{"compound": "CGeSn2", "space_group": "P-4m2, #115", "method": "DFT (PBEsol)", "cell volume (4 atoms) [Å³]": 86.46}